Task: estimate the r2SCAN meta-GGA result for wurtzite InN (P63mc).
Answer: volume of the unit cell 62.37 Å³ and number of atoms in the cell 4

Q: What does SevenNet-l3i5 (machine-learned potential) give for WSiC<sub>2</sub> (No. 156)?
A: The conventional cell volume (Z = 1) is 45.96 Å³.

Task: estimate the r2SCAN meta-GGA result for MgAl<sub>10</sub>O<sub>16</sub> (No. 8).
Answer: cell volume 499.5 Å³ and number of formula units Z 2

Q: What does DFT (PBEsol) give for strontium titanate (No. 160)?
A: The cell volume V (hexagonal axes, Z = 3) is 177.3 Å³ and the volume per atom is 11.82 Å³.

Q: What does SevenNet-l3i5 (machine-learned potential) give for ScInGaN3 (I4mm)?
A: The cell volume V (Z = 2) is 139.4 Å³.

Task: estimate the PET-OMat-S (machine-learned potential) result for Ga<sub>3</sub>NAs<sub>2</sub> (No. 156).
Answer: unit-cell volume 117.5 Å³ and number of formula units Z 1

Q: What does DFT (PBEsol) give for Co8Ag (I4/mmm)?
A: The volume of the conventional unit cell is 199.5 Å³ and the number of formula units Z is 2.

Task: estimate the DFT (PBEsol) result for EuLi2Ag3 (Cmmm).
Answer: volume of the conventional unit cell 233.6 Å³ and number of atoms in the cell 12

Task: estimate the DFT (PBE) result for LiCuZnSi (F-43m).
Answer: volume of the conventional unit cell 209.8 Å³ and number of atoms in the cell 16

Q: What does optB88-vdW give for BaSeSO<sub>6</sub> (No. 146)?
A: The conventional cell volume (hexagonal axes, Z = 3) is 557.4 Å³.

Q: What does r2SCAN+rVV10 give for scandium vanadate (No. 63)?
A: The conventional cell volume (Z = 4) is 307.9 Å³.

Task: estimate the PBE+U result for Li3Mn2NiO6 (C2/m).
Answer: volume of the conventional unit cell 218.6 Å³ and number of atoms in the cell 24

Q: What does rSCAN give for NaAgClBr (No. 160)?
A: The cell volume (hexagonal axes) is 280.7 Å³ and the number of atoms in the cell is 12.

Q: What does WC give for Ba<sub>5</sub>SnS<sub>6</sub> (No. 12)?
A: The unit cell volume is 738.3 Å³ and the number of formula units Z is 2.

Q: What does r2SCAN meta-GGA give for BAs<sub>3</sub>N (No. 1)?
A: The conventional cell volume (Z = 10) is 1138 Å³.

Task: estimate the MACE-MPA-0+D3(BJ) (machine-learned potential) result for AlSeCl (No. 59).
Answer: conventional cell volume 129.6 Å³ and number of atoms in the cell 6

Task: estimate the DFT (PBE) result for rock-salt neodymium monoselenide.
Answer: unit cell volume (Z = 4) 219.6 Å³

Q: What does r2SCAN meta-GGA give for Rh<sub>2</sub>CoSn (No. 139)?
A: The unit cell volume (Z = 2) is 117.6 Å³.

Task: estimate the HSE06 hybrid DFT result for CaMg<sub>2</sub>S<sub>3</sub> (No. 164).
Answer: conventional cell volume 115.5 Å³ and number of atoms in the cell 6

Task: estimate the HSE06 hybrid DFT result for Na<sub>6</sub>S<sub>2</sub>Se (No. 139).
Answer: volume of the conventional unit cell 434.3 Å³ and number of formula units Z 2

Task: estimate the DFT (PBEsol) result for AuHg2GaS4 (I-42m).
Answer: cell volume V 373.0 Å³ and number of formula units Z 2

Q: What does HSE06 hybrid DFT give for Ta<sub>2</sub>MoB<sub>4</sub> (No. 71)?
A: The unit cell volume is 140.6 Å³ and the number of formula units Z is 2.

Task: estimate the MACE-MPA-0 (machine-learned potential) result for LiAl<sub>3</sub> (No. 65).
Answer: unit cell volume 131.2 Å³ and number of atoms in the cell 8

Q: What does HSE06 hybrid DFT give for Ba<sub>2</sub>Cd<sub>2</sub>As<sub>2</sub>O (No. 139)?
A: The unit-cell volume is 360.8 Å³ and the number of formula units Z is 2.

Q: What does r2SCAN meta-GGA give for LiSc<sub>2</sub>O<sub>3</sub> (No. 164)?
A: The unit cell volume is 62.58 Å³, the number of formula units Z is 1 and the volume per atom is 10.43 Å³.

Task: estimate the DFT (PBE) result for HfZrSi<sub>2</sub>O<sub>8</sub> (No. 119).
Answer: cell volume V 264.4 Å³ and number of atoms in the cell 24

Q: What does PET-MAD-S 1.6+D3(BJ) (machine-learned potential) give for Zn4TeS3 (P-43m)?
A: The unit-cell volume (8 atoms) is 170.6 Å³ and the volume per atom is 21.33 Å³.

Q: What does rVV10 give for PdV<sub>2</sub>Te<sub>6</sub> (No. 12)?
A: The volume of the unit cell is 479.0 Å³, the number of atoms in the cell is 18 and the volume per atom is 26.61 Å³.

Task: estimate the rev-vdW-DF2 result for Ni<sub>2</sub>TeSe<sub>3</sub> (No. 12).
Answer: unit cell volume (24 atoms) 457.6 Å³

Q: What does r2SCAN+rVV10 give for Hf3P4 (P63mc)?
A: The cell volume is 265.4 Å³ and the number of atoms in the cell is 14.

Task: estimate the r2SCAN meta-GGA result for Zr<sub>5</sub>In<sub>3</sub>Ga (No. 193).
Answer: cell volume 391.1 Å³ and number of formula units Z 2

Task: estimate the rev-vdW-DF2 result for B1 scandium monoselenide.
Answer: unit cell volume 162.5 Å³, number of atoms in the cell 8 and volume per atom 20.31 Å³